First-principles data

Task: estimate the DFT-r2SCAN result for Ta3NbFe2 (P4/mmm).
Answer: worst-axis resistivity scaling figure of merit ρ_0 × λ 47.9 ×10⁻¹⁶ Ω m²